Calculated properties

Hf18.18Si18.18N18.18O45.45 glass, interstitial hydrogen, site mean, εF = ε_VBM, chemical potential taken from the total energy of the H2 molecule
functional: r²SCAN
remark: the same calculation in HSE06 failed its lab check in oxides; a learned potential made the glass
formation energy (charge +1): -1.76 eV
formation energy (charge 0): 1.17 eV
formation energy (charge -1): 2.64 eV

Cl6 Fe2 Na1 [C2]
functional: r2SCAN+U+rVV10
energy above hull: 71 meV/atom
density: 2.47 g/cm³

Ga2 Mg1 N4 Sn1 [I-42m]
functional: r²SCAN
density: 5.59 g/cm³
energy above competing phases: 44 meV/atom
cohesive energy: 4.26 eV/atom

Fe6RhPd [Cmmm]
functional: r2SCAN + SOC
orbital moments (spins along a, Pd): 0.049 μB

Cu3 K3 P2 [R-3m]
functional: DD-r2SCANH with spin-orbit coupling
calculated band gap: 2.32 eV

Au1 In3 Mg3 Pd2 [P-62m]
functional: r²SCAN
interband ε2 (0.5 eV): 60
interband ε2 (0.75 eV): 70
interband ε2 (1 eV): 42
interband ε2 (1.25 eV): 49
interband ε2 (1.5 eV): 32
interband ε2 (2 eV): 20

calcium peroxide [Pna2_1], -3% (001) biaxial strain, out-of-plane dimension fixed
functional: GGA-PBEsol
energy relative to the unstrained cell: 16.64 meV/atom
mean in-plane stress, positive in tension: -7.701 GPa

Au1 Ga3 Sc2 [P3m1]
functional: GGA-PBEsol
lowest optical phonon at the zone centre (negative if imaginary): 96.12 cm⁻¹